{"formula": "trigonal MgFeTeO₆", "sg": "P312", "xc": "r2SCAN+U", "field gradient Vzz (Te) [×10²¹ V/m²]": 9.04, "field gradient's asymmetry (Te)": 0.11, "field gradient Vzz (O) [×10²¹ V/m²]": -11.4, "field gradient's asymmetry (O)": 0.51, "quadrupole coupling size (O) [MHz]": 7.03, "highest NQR line (O) [MHz]": 2.01}
{"formula": "monoclinic Hg₂InF₈", "sg": "C2/m", "xc": "r2SCAN+rVV10 shifted to the HSE06 gap", "computed onset above band gap [eV]": 0.01, "onset of direct absorption at 10 per μm [eV]": 0.85, "direct absorption at 589 nm [per μm]": 4.6, "efficiency of an ideal solar cell 0.5 μm thick by direct absorption [%]": 26.0}
{"formula": "monoclinic Sr₈ZnGa₂", "sg": "C2/m", "xc": "r2SCAN", "bulk modulus [GPa]": 18}
{"formula": "CaGe2O5", "sg": "Pbam", "case": "gap: HSE06, wavelength: 589, thickness: 500", "xc": "an independent-particle absorption spectrum (r2SCAN, shifted to HSE06's gap)", "computed height of the onset of absorption above the band gap [eV]": 0.19, "refractive index at 589 nm": 1.88, "birefringence at 589 nm": 0.073}
{"formula": "Ge4SeS3", "sg": "P-1", "xc": "r2SCAN", "band edge's slope at 300 K (valence edge at a fixed lattice) [meV/K]": 0.06, "band edge's zero point shift (valence edge at a fixed lattice) [meV]": 32, "band edge's shift at 300 K (valence edge at a fixed lattice) [meV]": 39}
{"formula": "tetragonal BiIn₂Se₄", "sg": "P4/nnc", "case": "at 600 K", "xc": "r2SCAN+rVV10", "median free path (heat carriers) [nm]": 21, "median speed (heat carriers) [km/s]": 1.4, "median lifetime (heat carriers) [ps]": 16}
{"formula": "tetragonal Cs₂Li₄Br₅Cl", "sg": "I-42m", "case": "at 0.5 GPa", "xc": "PBEsol", "volume [Å³ per atom]": 27}
{"formula": "Bi2Se3 on WSTe", "xc": "HSE06 with r2SCAN's spin-orbit shift", "remark": "unreliable, as it has next to no gap", "computed lower sheet's gap [eV]": 1.65, "computed upper sheet's gap [eV]": 0.915}
{"formula": "zinc-blende BePo", "sg": "F-43m", "xc": "r2SCAN shifted to the HSE06 gap", "direct absorption at 589 nm [per μm]": 0.00, "efficiency of an ideal solar cell 0.5 μm thick by direct absorption [%]": 10.6}
{"formula": "cubic AuCr₄Se₈", "sg": "F-43m", "xc": "r2SCAN", "sizes of spin moments (with spin-orbit coupling, Cr) [μB]": 2.80, "sizes of spin moments (with spin-orbit coupling, Se) [μB]": 0.17, "net spin moment (with spin-orbit coupling) [μB per formula unit]": 10.50}
{"formula": "hexagonal ZnO", "sg": "P6₃mc", "xc": "r2SCAN", "largest shear thickness coupling k2 [%]": 11.1, "largest clamped film e31f [C/m²]": 1.10, "largest harvesting figure [GPa]": 13.6}
{"formula": "triclinic Ba₂UO₂(PO₄)₂", "sg": "P-1", "xc": "r2SCAN", "mean Bader basin volume (Ba) [Å³]": 25.0, "mean Bader basin volume (U) [Å³]": 14.6, "mean Bader basin volume (P) [Å³]": 2.9, "mean Bader basin volume (O) [Å³]": 16.3}